DFT results

## 2H-VS2 (P63/mmc)
PBEsol+DMFT results
electronic specific-heat coefficient γ: 11.865 mJ/(mol K²)

## Y4Rh3Pt (P4/mmm)
PBEsol+DMFT results
electronic specific-heat coefficient γ: 10.280 mJ/(mol K²)

## ZnNi5 (P-62m), on the lattice of MgNi5
PBEsol+DMFT results
electronic specific-heat coefficient γ: 87.78 mJ/(mol K²)

## ScV2N3 (Immm)
PBEsol+DMFT results
electronic specific-heat coefficient γ: 14.088 mJ/(mol K²)